Calculated properties

At the r2SCAN meta-GGA level, tetragonal Fe<sub>3</sub>Pt<sub>2</sub> (P4/mmm, #123) shows a volume-normalized absorption cross section of a small nanosphere in water (400–700 nm) of 12 μm²/μm³ and a volume-normalized absorption cross section of a small nanosphere in water (700–1350 nm) of 5.5 μm²/μm³.
At the r2SCAN meta-GGA level, Y3NiPd2 (P4/mmm) shows a volume-normalized absorption cross section of a small nanosphere in water (400–700 nm) of 29 μm²/μm³ and a volume-normalized absorption cross section of a small nanosphere in water (700–1350 nm) of 8.0 μm²/μm³.
At the r2SCAN+rVV10 level, monoclinic Sc<sub>2</sub>ZrTe<sub>4</sub> (C2/m, #12) shows a volume-normalized absorption cross section of a small nanosphere in water (400–700 nm) of 12 μm²/μm³ and a volume-normalized absorption cross section of a small nanosphere in water (700–1350 nm) of 7.6 μm²/μm³.
According to r2SCAN meta-GGA, orthorhombic AgZn<sub>4</sub> (Immm, #71) has a volume-normalized absorption cross section of a small nanosphere in water (400–700 nm) of 8.0 μm²/μm³ and a volume-normalized absorption cross section of a small nanosphere in water (700–1350 nm) of 1.6 μm²/μm³.
At the r2SCAN meta-GGA level, orthorhombic VNi<sub>4</sub>Ru (Cmcm, #63) shows a volume-normalized absorption cross section of a small nanosphere in water (400–700 nm) of 8.0 μm²/μm³ and a volume-normalized absorption cross section of a small nanosphere in water (700–1350 nm) of 2.3 μm²/μm³.
According to r2SCAN meta-GGA, tetragonal MgZr<sub>2</sub>Rh<sub>2</sub> (P4/mbm, #127) has a volume-normalized absorption cross section of a small nanosphere in water (400–700 nm) of 14 μm²/μm³ and a volume-normalized absorption cross section of a small nanosphere in water (700–1350 nm) of 6.9 μm²/μm³.
At the r2SCAN meta-GGA level, cubic Zn<sub>28</sub>In (I-43m, #217) shows a volume-normalized absorption cross section of a small nanosphere in water (400–700 nm) of 3.8 μm²/μm³ and a volume-normalized absorption cross section of a small nanosphere in water (700–1350 nm) of 1.2 μm²/μm³.
At the r2SCAN meta-GGA level, Nb10Si6B (P-31m) shows a volume-normalized absorption cross section of a small nanosphere in water (400–700 nm) of 13 μm²/μm³ and a volume-normalized absorption cross section of a small nanosphere in water (700–1350 nm) of 4.4 μm²/μm³.
According to r2SCAN meta-GGA, cubic Er<sub>3</sub>Ni<sub>6</sub>Si<sub>2</sub> (Im-3m, #229) has a volume-normalized absorption cross section of a small nanosphere in water (400–700 nm) of 18 μm²/μm³ and a volume-normalized absorption cross section of a small nanosphere in water (700–1350 nm) of 3.7 μm²/μm³.
At the r2SCAN meta-GGA level, orthorhombic Y<sub>2</sub>CuSn<sub>3</sub> (Fmmm, #69) shows a volume-normalized absorption cross section of a small nanosphere in water (400–700 nm) of 14 μm²/μm³ and a volume-normalized absorption cross section of a small nanosphere in water (700–1350 nm) of 3.5 μm²/μm³.
At the r2SCAN meta-GGA level, tetragonal EuMnNH<sub>2</sub> (P4/mmm, #123) shows a volume-normalized absorption cross section of a small nanosphere in water (400–700 nm) of 24 μm²/μm³ and a volume-normalized absorption cross section of a small nanosphere in water (700–1350 nm) of 9.6 μm²/μm³.
According to r2SCAN meta-GGA, tetragonal MgPd<sub>12</sub>Ga<sub>3</sub> (P4/mmm, #123) has a volume-normalized absorption cross section of a small nanosphere in water (400–700 nm) of 14 μm²/μm³ and a volume-normalized absorption cross section of a small nanosphere in water (700–1350 nm) of 5.1 μm²/μm³.
According to r2SCAN meta-GGA, LaMg9Al2 (I41/amd) has a volume-normalized absorption cross section of a small nanosphere in water (400–700 nm) of 11 μm²/μm³ and a volume-normalized absorption cross section of a small nanosphere in water (700–1350 nm) of 2.8 μm²/μm³.
At the r2SCAN meta-GGA level, LaAu3Al2 (Cmcm) shows a volume-normalized absorption cross section of a small nanosphere in water (400–700 nm) of 15 μm²/μm³ and a volume-normalized absorption cross section of a small nanosphere in water (700–1350 nm) of 5.5 μm²/μm³.
According to r2SCAN meta-GGA, tetragonal La<sub>2</sub>Au<sub>4</sub>Al<sub>3</sub>Si (P-4m2, #115) has a volume-normalized absorption cross section of a small nanosphere in water (400–700 nm) of 19 μm²/μm³ and a volume-normalized absorption cross section of a small nanosphere in water (700–1350 nm) of 7.0 μm²/μm³.
According to r2SCAN meta-GGA, Zn2In3 (P63/mmc) has a volume-normalized absorption cross section of a small nanosphere in water (400–700 nm) of 6.3 μm²/μm³ and a volume-normalized absorption cross section of a small nanosphere in water (700–1350 nm) of 1.5 μm²/μm³.